crystal & symmetry & case & method & calculated widest band gap in the vicinity of the Fermi level [eV] & calculated energy gap between occupied and unoccupied states [eV] \\
\hline
PbSrTeO₆ & P312 & neutral native lead interstitial (Pbᵢ), cell size N_atoms = 27 & revPBE0+SOC & 3.205 & 3.205 \\
Tl₂CaO₄ & Cmcm & barium on the calcium site (Ba_{Ca}), 1 of 6 replaced & HSE06 hybrid DFT & 1.033 & 1.033 \\